Simulation summary

crystal, symmetry, system, method, remark, result
NiPd3Au3Al, "Ama2, #40", -, GGA-PBEsol, doubtful, N(E) within ~0.4 eV of EF 0.488 states/eV per atom
MoRh2Co, I4/mmm, "neutral Rh vacancy, 32-atom cell", GGA-PBEsol, -, N(E) within ~0.4 eV of EF 1.041 states/eV per atom; spin polarization near the Fermi level -20.82 %; total spin moment per cell 11.8 μ_B; maximum site-projected spin moment 1.349 μ_B